DFT results

| crystal | space group | method | CIE 1976 lightness | a* value | b* (CIELAB color) | C* |
|---|---|---|---|---|---|---|
| Mg5AuIn2 | Pbam, orthorhombic | r²SCAN | 93 | 0.00 | 0.00 | 0.00 |
| Ir5ZnGa4 | P4/mmm, tetragonal | r²SCAN | 74 | 2 | 2 | 2 |
| MgZn2Cr3O8 | R-3m, rhombohedral | r²SCAN+U | 43 | -1 | -5 | 5 |
| SrIrPdSn2 | P4/nmm, tetragonal | r²SCAN | 79 | 1 | 14 | 14 |
| La3C2Br3 | C2221, orthorhombic | r²SCAN+rVV10 | 63 | -4 | 14 | 14 |
| LaY2Cu2Al7 | R-3m | r²SCAN | 82 | -1 | 1 | 1 |
| LiPd6Pt | Fm-3m, cubic | r²SCAN | 87 | 4 | 3 | 5 |
| Sc3Te4 | Pbam, orthorhombic | r²SCAN+rVV10 | 67 | -4 | 1 | 4 |
| Sr3Ag2Ge4 | C2/m, monoclinic | r²SCAN | 70 | 1 | -3 | 3 |
| MgCu | Pm-3m, cubic | r²SCAN | 93 | -4 | 0.00 | 4 |
| TaMo | Cmmm, orthorhombic | r²SCAN | 81 | -1 | -1 | 1 |
| Ca3MgPd4 | P4/mmm, tetragonal | r²SCAN | 84 | 4 | 13 | 13 |